Simulation summary

Ru5Sc3Si2 [P4/mbm] by DFT-r2SCAN → interband ε2 at 0.5 eV 70, interband ε2 at 0.75 eV 29, interband ε2 at 1 eV 21, interband ε2 at 1.25 eV 25, interband ε2 at 1.5 eV 16, interband ε2 at 2 eV 13
SrAlF6 [R-3m] by DFT-r2SCAN → interband ε2 at 0.5 eV 8.4, interband ε2 at 0.75 eV 4.2, interband ε2 at 1 eV 2.1, interband ε2 at 1.25 eV 1.6, interband ε2 at 1.5 eV 0.80, interband ε2 at 2 eV 0.49
gersdorffite (nickel sulfarsenide) [P2_13] by DFT-r2SCAN → interband ε2 at 0.5 eV 57, interband ε2 at 0.75 eV 19, interband ε2 at 1 eV 18, interband ε2 at 1.25 eV 21, interband ε2 at 1.5 eV 20, interband ε2 at 2 eV 14
VSiTe [P4/nmm] by r²SCAN+rVV10 → interband ε2 at 0.5 eV 19, interband ε2 at 0.75 eV 8.8, interband ε2 at 1 eV 8.8, interband ε2 at 1.25 eV 14, interband ε2 at 1.5 eV 18, interband ε2 at 2 eV 15
PbCdLi2 [F-43m] by DFT-r2SCAN → interband ε2 at 0.5 eV 37, interband ε2 at 0.75 eV 34, interband ε2 at 1 eV 28, interband ε2 at 1.25 eV 24, interband ε2 at 1.5 eV 19, interband ε2 at 2 eV 19
GaRu2La2 [C2/c] by DFT-r2SCAN → interband ε2 at 0.5 eV 51, interband ε2 at 0.75 eV 32, interband ε2 at 1 eV 33, interband ε2 at 1.25 eV 33, interband ε2 at 1.5 eV 31, interband ε2 at 2 eV 27
Hg3Gd [P6_3/mmc] by DFT-r2SCAN → interband ε2 at 0.5 eV 120, interband ε2 at 0.75 eV 60, interband ε2 at 1 eV 46, interband ε2 at 1.25 eV 29, interband ε2 at 1.5 eV 23, interband ε2 at 2 eV 14
Ni5Mg2Si4 [Fmmm] by DFT-r2SCAN → interband ε2 at 0.5 eV 66, interband ε2 at 0.75 eV 55, interband ε2 at 1 eV 34, interband ε2 at 1.25 eV 20, interband ε2 at 1.5 eV 19, interband ε2 at 2 eV 15
Ni7Co [P-6m2] by DFT-r2SCAN → interband ε2 at 3 eV 11, interband ε2 at 5 eV 3.8
Pt9La2Ca [R-3m] by DFT-r2SCAN → interband ε2 at 0.5 eV 90, interband ε2 at 0.75 eV 43, interband ε2 at 1 eV 31, interband ε2 at 1.25 eV 34, interband ε2 at 1.5 eV 34, interband ε2 at 2 eV 21
ordered Mo2In0.5Ga0.5C [P-6m2] by DFT-r2SCAN → interband ε2 at 3 eV 18, interband ε2 at 5 eV 9.5
Al4PdY [Cmcm] by DFT-r2SCAN → interband ε2 at 0.5 eV 58, interband ε2 at 0.75 eV 39, interband ε2 at 1 eV 34, interband ε2 at 1.25 eV 33, interband ε2 at 1.5 eV 29, interband ε2 at 2 eV 25
Mg5ZnGa6 [Immm] by DFT-r2SCAN → interband ε2 at 0.5 eV 72, interband ε2 at 0.75 eV 29, interband ε2 at 1 eV 39, interband ε2 at 1.25 eV 35, interband ε2 at 1.5 eV 19, interband ε2 at 2 eV 23
AgSF [P-1] by DFT-r2SCAN → interband ε2 at 0.5 eV 40, interband ε2 at 0.75 eV 18, interband ε2 at 1 eV 11, interband ε2 at 1.25 eV 4.6, interband ε2 at 1.5 eV 3.9, interband ε2 at 2 eV 6.5
Rh6In5Al [Cmmm] by DFT-r2SCAN → interband ε2 at 0.5 eV 19, interband ε2 at 0.75 eV 23, interband ε2 at 1 eV 20, interband ε2 at 1.25 eV 18, interband ε2 at 1.5 eV 16, interband ε2 at 2 eV 16
Bi2AuBa5O [P4/mmm] by r²SCAN+rVV10 → interband ε2 at 0.5 eV 2.7, interband ε2 at 0.75 eV 0.87, interband ε2 at 1 eV 1.4, interband ε2 at 1.25 eV 5.2, interband ε2 at 1.5 eV 6.6, interband ε2 at 2 eV 7.2